Computed values

compound; method; remark; valence offset (film less substrate) [eV]; conduction offset (film less substrate) [eV]
tetragonal CuGaTe2(103)/trigonal Te(10-10) heterojunction; r²SCAN+rVV10 with HSE06 band edges; -; -0.09; 0.70
rhombohedral In6WO12(0001)/orthorhombic KO(111) heterojunction; r²SCAN+rVV10 with HSE06 band edges; -; -2.96; -3.48
tetragonal Ca2ZnN2(110)/monoclinic La2SiO5(010) heterojunction; r²SCAN+rVV10 with HSE06 band edges; -; 2.59; -2.06
monoclinic InGa3N4(010) [wurtzite (11-20)]/hexagonal K3As(10-10) heterojunction; r²SCAN+rVV10 with HSE06 band edges; -; -1.75; -0.30
stannite-type Ag2ZnSnS4(001)/orthorhombic LaScO3(100) heterojunction; r²SCAN+rVV10 with HSE06 band edges; -; 1.94; -2.57
R-3m NaTmS2(10-14) on I-42d CuBS2(110); r²SCAN+rVV10 with HSE06 band edges; 4f levels left out; -0.01; 0.42
hexagonal ZnO(0001)A/hexagonal GaS(0001) heterojunction, fit 2; r²SCAN+rVV10 with HSE06 band edges; -; -1.73; -1.49
I4/mmm Bi2O2Te(103) on F-43m AlAs(110); r²SCAN+rVV10 with HSE06 band edges; -; 0.398; -1.38
P-4m2 InGaSb2(100) [zincblende (110)] on P-43m Cu3VS4(110); r²SCAN+rVV10 with HSE06 band edges; -; 1.10; -0.78
cubic CuCl(110)/tetragonal CuGaS2(110) heterojunction; r²SCAN+rVV10 with HSE06 band edges; -; 0.0112; 0.191
tetragonal Rb2HgO2(001)/cubic SiGe(110) heterojunction; r²SCAN+rVV10 with HSE06 band edges; -; -0.701; 1.68
wurtzite-stannite Cu2HgSiSe4(110)/triclinic HfZrO4(101) [baddeleyite (-101)] heterojunction; r²SCAN+rVV10 with HSE06 band edges; -; 2.17; -2.16